Computed values

Calculations on ordered Fe₂In₀.₅Ga₀.₅ (P3̄m1, trigonal) (2/2 superlattice) with r2SCAN meta-GGA yield a D(E) averaged from about 0.4 eV below to about 0.4 eV above E_F of 0.348 states/eV per atom, a spin polarization near the Fermi level of -3.56 %, a largest atomic spin magnetic moment of 2.717 μ_B and an orbital moment m_orb of the most strongly magnetic element of 0.049 μ_B.

With GGA-PBEsol, we obtain for AlTi₂ (P6₃/mmc, hexagonal) a D(E) averaged from about 0.4 eV below to about 0.4 eV above E_F of 1.087 states/eV per atom.

With vdW-DF3-opt2, we obtain for a neutral ruthenium monovacancy (8-fold site) in Al₃Cu₂Ir₂Ru₃ (P1̄, triclinic) (30-atom simulation cell) a D(E) averaged from about 0.4 eV below to about 0.4 eV above E_F of 0.856 states/eV per atom.

Calculations on TaZrSi (P4/nmm, tetragonal) with r2SCAN+SOC yield a D(E) averaged from about 0.4 eV below to about 0.4 eV above E_F of 0.393 states/eV per atom.

With HSE06 hybrid DFT, we obtain for gallium on the niobium site in 2H-NbSe₂ (1 of 8 replaced) a D(E) averaged from about 0.4 eV below to about 0.4 eV above E_F of 0.344 states/eV per atom.

Calculations on AuAgIn₂Ba₂Se₂Te₄ (Amm2, orthorhombic) with optB88-vdW yield a D(E) averaged from about 0.4 eV below to about 0.4 eV above E_F of 0.225 states/eV per atom.

With GGA-PBEsol, we obtain for Ga₃Ag₈Ba₃ (P1̄, triclinic) a D(E) averaged from about 0.4 eV below to about 0.4 eV above E_F of 0.484 states/eV per atom.

With r2SCAN-L, we obtain for Ru substituting for Al (site 1 of 2) in D022 TaAl3 (I4/mmm) (1 in 27) a D(E) averaged from about 0.4 eV below to about 0.4 eV above E_F of 0.324 states/eV per atom.

Calculations on silver on the rhodium site in Ni₂RhHf (P4/mmm, tetragonal) (1 of 8 replaced) with GGA-PBEsol yield a D(E) averaged from about 0.4 eV below to about 0.4 eV above E_F of 0.780 states/eV per atom and a largest atomic spin magnetic moment of 0.000 μ_B.

Calculations on Ge₃Sc₂Se₃Te₃ (R3m, rhombohedral) (2 GPa) with rev-vdW-DF2 yield a D(E) averaged from about 0.4 eV below to about 0.4 eV above E_F of 0.254 states/eV per atom.

With TASK, we obtain for a neutral Ir-on-Si antisite in Ca2Ir3Si (R-3m) (24-atom cell) a D(E) averaged from about 0.4 eV below to about 0.4 eV above E_F of 0.536 states/eV per atom.

Calculations on a neutral chromium monovacancy (site 1 of 4) in GaCr₈Ta₃ (P3m1, trigonal) (36-atom simulation cell) with GGA-PBEsol yield a D(E) averaged from about 0.4 eV below to about 0.4 eV above E_F of 0.866 states/eV per atom.

With OFR2, we obtain for CoIr₅ (Amm2, orthorhombic) (moments aligned ↑↑↓↓) a D(E) averaged from about 0.4 eV below to about 0.4 eV above E_F of 1.250 states/eV per atom and a largest atomic spin magnetic moment of 1.441 μ_B.

With SCAN+rVV10, we obtain for Mo₅Ti₄ (Fmmm, orthorhombic) a D(E) averaged from about 0.4 eV below to about 0.4 eV above E_F of 1.163 states/eV per atom.

With DFT-LDA, we obtain for MnSiGe (Fmm2) a D(E) averaged from about 0.4 eV below to about 0.4 eV above E_F of 0.435 states/eV per atom, a spin polarization near the Fermi level of 51.88 %, a largest atomic spin magnetic moment of 0.986 μ_B, an E_MCA (positive: easy axis, negative: easy plane) of 0.012 meV per atom, a K_u of 0.155 MJ/m³ and an orbital moment m_orb of the most strongly magnetic element of 0.001 μ_B.

Calculations on a neutral nitrogen monovacancy in NbN (P6̄2m, hexagonal) (36-atom simulation cell) with HSE06 hybrid DFT yield a D(E) averaged from about 0.4 eV below to about 0.4 eV above E_F of 0.185 states/eV per atom.